orthorhombic MoPdGeSi (Pmn2_1) / r2SCAN+D3(BJ)-ATM / cell volume 120.5 Å³ / number of formula units Z 2
MnSeTe (P3m1) / r2SCAN+rVV10 / volume of the unit cell (Z = 1) 70.64 Å³
hexagonal AlZn (P-6m2) / PBE+D3 / unit-cell volume (2 atoms) 30.65 Å³
orthorhombic Zr2CN (Pmmn) / PBEsol / volume of the conventional unit cell (8 atoms) 98.38 Å³
orthorhombic TiTaGe2 (Amm2) / PET-OMat-S (machine-learned potential) (remark: doubtful) / conventional cell volume 133.9 Å³ / number of formula units Z 2 / volume per atom 16.74 Å³
rhombohedral Cd3HgS2Te2 (R3m) / Stillinger-Weber (force field) / unit cell volume (hexagonal axes, 24 atoms) 697.3 Å³
tetragonal RaMgPb (P4/nmm) / r²SCAN / unit cell volume 217.2 Å³ / number of formula units Z 2
Cs2CdZnP2 (P-6m2) / HSE06 / cell volume V 186.6 Å³ / number of atoms in the cell 6 / volume per atom 31.10 Å³
rhombohedral Mg3Zn3SeO5 (R32) / MACE-MPA-0+D3(BJ) (machine-learned potential) / volume of the unit cell (hexagonal axes, 36 atoms) 471.7 Å³ / volume per atom 13.10 Å³
trigonal Co2Ni (P-3m1) / r2SCAN+rVV10 / volume of the conventional unit cell (3 atoms) 31.53 Å³
orthorhombic K2HgSn (Cmcm) / r2SCAN+rVV10 / cell volume (16 atoms) 583.2 Å³
orthorhombic Au2SiS3 (Cmc2_1) / PBEsol / unit cell volume (Z = 4) 555.3 Å³ / volume per atom 23.14 Å³
Au2In (P63/mmc) / r²SCAN / unit cell volume (Z = 2) 114.8 Å³
tetragonal ScHf4Cu (P4/mmm) / rVV10 / volume of the unit cell (6 atoms) 126.7 Å³
orthorhombic SrAsF5 (Pbcm) / r²SCAN / cell volume V 415.0 Å³ / number of formula units Z 4
hexagonal Zr5CoSb3 (P6_3/mcm) / PBEsol / volume of the conventional unit cell (Z = 2) 360.5 Å³
orthorhombic AuSbP2F12 (Cmce) / HSE06+D3 / volume of the unit cell 1039 Å³ / number of formula units Z 4 / volume per atom 16.23 Å³
hexagonal Y3RhPd2Sn3 (P-62m) / PET-OMat-S (machine-learned potential) / unit cell volume (Z = 1) 195.1 Å³
tetragonal YIr2Ga2 (I4/mmm) / OFR2 / conventional cell volume (10 atoms) 174.4 Å³ / volume per atom 17.44 Å³
hexagonal Sc3Zr (P6_3/mmc) / SevenNet-0 (machine-learned potential) / unit cell volume 190.9 Å³ / number of atoms in the cell 8 / volume per atom 23.86 Å³
marcasite-type FeSe2 (Pnnm) / PBEsol / unit-cell volume 95.53 Å³ / number of atoms in the cell 6
Ni3Bi2S2 (C2/m) / r²SCAN / unit cell volume 515.2 Å³ / number of formula units Z 4
Cs2SnI6 double perovskite / BLYP / unit cell volume (36 atoms) 1985 Å³ / volume per atom 55.13 Å³
rhombohedral In3Te2 (R-3m) / r2SCAN+rVV10 / cell volume V (hexagonal axes, Z = 3) 451.9 Å³ / volume per atom 30.13 Å³